First-principles data

With r²SCAN+rVV10, we obtain for antimony arsenide [No. 10] a density of states at the Fermi level of 0.118 per eV per atom.